Simulation summary

When Sc₆Se₅S in No. 12 is calculated with DFT-r2SCAN, the plasmonic figure of merit −ε′/ε″ at 633 nm is 0.65, the total solar absorptance of an opaque surface is 48 %, the light transmittance τv of a 10 nm layer is 61 %, the width of the hyperbolic frequency range is 0.00 eV and the absorptive part ε2 of the interband dielectric function averaged from 800 to 2500 nm is 40.